Simulation summary

compound; symmetry; method; remark; magnetic moment [μB per formula unit]
elpasolite K2NaCuF6; -; DD-RSH-CAM; not the ground state; 2.0
TlP; #164; r2SCAN+rVV10; -; 0.00